Computed values

orthorhombic Ga2SeTe2 in Imm2, No. 44, [100] axis strained uniaxially by +0.75%
functional: PBEsol
atomic volume: 29.0 Å³/atom

orthorhombic NbNi2Cu in Pmmn, No. 59
functional: PBEsol
atomic volume: 12.2 Å³/atom

hexagonal BaAg3S3 in P6_3/m, No. 176
functional: r²SCAN+rVV10
atomic volume: 25.4 Å³/atom

CeO(SeO4) in C2/c
functional: r²SCAN
atomic volume: 17.3 Å³/atom

triclinic SrCuAgGeS3Se in P1, No. 1, pressure: 4 GPa
functional: PBEsol
atomic volume: 19.8 Å³/atom

rhombohedral PbMnF6 in R-3, No. 148
functional: HSEsol
atomic volume: 15.9 Å³/atom

Pt6AuMn in Fm-3m
functional: SCAN+rVV10
remark: not the ground state
atomic volume: 14.9 Å³/atom

orthorhombic Sc6Rh5Ga in Immm, No. 71
functional: r²SCAN
atomic volume: 16.9 Å³/atom